First-principles data

At the r2SCAN level, Co$_{2}$Tm$_{3}$Si$_{7}$ (Cmmm, orthorhombic) shows a cell volume V of 381.4 Å³ and a number of formula units Z of 2.
According to r2SCAN, InAuBa (Pnma, orthorhombic) has a unit cell volume (Z = 4) of 345.7 Å³ and a volume per atom of 28.81 Å³.
According to r²SCAN+U+rVV10, Fe$_{2}$BiSi$_{2}$O$_{9}$ (P1, triclinic) has a unit cell volume of 174.2 Å³ and a number of formula units Z of 1.
According to SevenNet-l3i5 (machine-learned potential), CaPdAgSn2 (C2) has a cell volume (30 atoms) of 735.0 Å³.